DFT results

| formula | space group | theory | remark | result |
|---|---|---|---|---|
| tetragonal MgZnSnO4 | P4_122 | r2SCAN+rVV10 | - | volume of the conventional unit cell 318.1 Å³; number of formula units Z 4 |
| rhombohedral CeIr3 | R-3m | PET-OMat-S (machine-learned potential) | - | conventional cell volume (hexagonal axes) 650.5 Å³; number of formula units Z 9; volume per atom 18.07 Å³ |
| orthorhombic IrPtCuAl3 | Pmmm | DFT (PBEsol) | - | cell volume V 96.33 Å³; number of formula units Z 1 |
| trigonal GaAlNP | P3m1 | DFT (r2SCAN) | - | unit cell volume (Z = 2) 121.6 Å³; volume per atom 15.20 Å³ |
| monoclinic Na2Ti3O7 | P2_1/m | PBE0 | - | unit cell volume 289.2 Å³; number of atoms in the cell 24; volume per atom 12.05 Å³ |
| sinoite (Si2N2O) | - | PET-OMat-S+D3(BJ) (machine-learned potential) | - | unit cell volume 237.5 Å³; number of formula units Z 4 |
| KTiTaO5 | C2/m | DFT (r2SCAN) | - | unit cell volume 456.6 Å³; number of atoms in the cell 32 |
| tetragonal FeCoPd2P2 | P-4m2 | DFT (r2SCAN) | - | volume of the unit cell 75.09 Å³; number of atoms in the cell 6 |
| melilite-type Ca2ZnSi2O7 | - | DFT (r2SCAN) | - | unit cell volume (24 atoms) 304.6 Å³; volume per atom 12.69 Å³ |
| Sr3LaCu4O8 | Pmc21 | DFT (r2SCAN) | - | unit cell volume (Z = 2) 442.6 Å³ |
| Sc5GaS4 | I4/m | r2SCAN+rVV10 | - | cell volume V (20 atoms) 364.0 Å³ |
| orthorhombic In2Ga3AsBi4 | Imm2 | PET-OMat-S (machine-learned potential) | - | cell volume V 683.3 Å³; number of atoms in the cell 20 |
| HfZrO4 | I-4m2 | PBE+U | - | volume of the unit cell 172.4 Å³; number of atoms in the cell 12 |
| cubic IrPb2 | Fm-3m | DFT (r2SCAN) | - | unit cell volume (Z = 4) 291.8 Å³ |
| rhombohedral Cd3Sn2S2Te3 | R3m | PET-OMat-S (machine-learned potential) | - | volume of the conventional unit cell (hexagonal axes) 812.0 Å³; number of formula units Z 3 |
| cubic Fr2NaLaCl6 | Fm-3m | r2SCAN0 | - | volume of the unit cell (Z = 4) 1350 Å³; volume per atom 33.74 Å³ |
| antiperovskite Co3InN | - | DFT (r2SCAN) | doubtful | unit cell volume (Z = 1) 55.85 Å³; volume per atom 11.17 Å³ |
| BaTiS3 | P3m1 | DFT (PBEsol) | - | unit cell volume 114.7 Å³; number of atoms in the cell 5 |
| L10 NiCu | - | DFT (r2SCAN) | - | unit cell volume 21.73 Å³; number of atoms in the cell 2 |
| hcp In | - | DFT (r2SCAN) | - | unit-cell volume (2 atoms) 53.05 Å³ |
| trigonal CdHg3Zn2Se6 | P3m1 | DFT (PBEsol) | - | unit cell volume (Z = 1) 319.8 Å³ |
| rhombohedral Zn6Sc5N9 | R-3m | DFT (r2SCAN) | - | cell volume (hexagonal axes) 682.2 Å³; number of formula units Z 3 |
| monoclinic La2W3O12 | C2/c | hybrid DFT (HSE06) | - | unit cell volume (68 atoms) 1043 Å³ |
| rhombohedral Ba10N5ClBr4 | R-3m | PET-OMat-S (machine-learned potential) | - | conventional cell volume (hexagonal axes) 1798 Å³; number of formula units Z 3 |